First-principles data

Q: What does DFT (r2SCAN) give for WOsB₄ (P-6m2)?
A: The unit cell volume is 55.38 Å³ and the number of atoms in the cell is 6.

Q: What does vdW-DF-cx give for HfNb₃Zn₄ (I4/mmm)?
A: The volume of the unit cell is 253.8 Å³, the number of formula units Z is 2 and the volume per atom is 15.86 Å³.

Task: estimate the TPSS result for ZrRh₂Li (P4/mmm).
Answer: unit cell volume 60.03 Å³, number of atoms in the cell 4 and volume per atom 15.01 Å³

Q: What does DFT-PBEsol give for Mo₂IrCo (P4/mmm)?
A: The volume of the unit cell (Z = 1) is 54.24 Å³ and the volume per atom is 13.56 Å³.